| Formula | Space group | Case | Theory | Remark | Result |
|---|---|---|---|---|---|
| rhombohedral NaLi6SbO6 | R-3m | - | hybrid DFT (HSE06) | - | calculated bandgap energy 4.7 eV |
| Sn2SeTe | P4/nmm | on the lattice of Pb2SeTe | DFT (r2SCAN) | - | mean NN distance 2.881 angstrom; mean distance d_avg of the 6 nearest atoms from the Sn site 3.186 angstrom |
| monoclinic Sr2Rh3O8 (strontium rhodium oxide) | C2/m | - | DFT (r2SCAN) | - | net spin moment 0.0 μB per atom |
| Sr2AuAl7 | P-4m2 | - | DFT (r2SCAN) | - | 5d orbital population per Au atom (occupied states) 9.6; DOS-weighted average of E − E_F over occupied Au 5d states -5.22 eV; 3p orbital population per Al atom (occupied states) 2.4; DOS-weighted average of E − E_F over occupied Al 3p states -2.95 eV |
| trigonal RbMgAsI6 | P312 | - | r²SCAN+rVV10 | - | V/N 42 Å^3/atom |
| cubic Cs2TlFeF6 (cesium thallium iron fluoride) | Fm-3m | - | r²SCAN+U | - | energy above the hull (EAH) 0.0 meV/atom; D_calc 5.41 g/cm^3; ΔH_f (incl. SOC) -2.708 eV atom⁻¹ |
| BaCoAsO6 | P312 | on the lattice of BaRhAsO6 | DFT-PBEsol | - | maximum spin magnetic moment on a single atom 1.239 μ_B |
| tetragonal AgIn2PSe2 | I-4m2 | N substitutional on Se (NSe) | r²SCAN+rVV10 with HSE06 band edges | further charges may be stable | ε(0/−) − E_v 0.50 eV; E_c − ε(0/−) 0.36 eV |
| ScIrCu | Cmcm | - | DFT-PBEsol | - | calculated bandgap energy 0.0 eV |
| orthorhombic MgInAlS4 (magnesium indium aluminum sulfide) | Imma | - | DFT (r2SCAN) | - | m_h* (∥ c) 0.73 mₑ; hole effective mass along the a axis 0.88 mₑ; effective hole mass parallel to b 1.7 mₑ |
| monoclinic Cs3RbAg2Sb2 (cesium rubidium silver antimonide) | Pm | - | hybrid DFT (HSE06) | - | calculated bandgap energy 1.7 eV |
| orthorhombic YSc3Pt2 intermetallic | Pmc21 | - | DFT (r2SCAN) | - | width of the photon-energy range with hyperbolic dispersion 0.00 eV; ⟨ε_2^inter⟩ (800–2500 nm) 27 |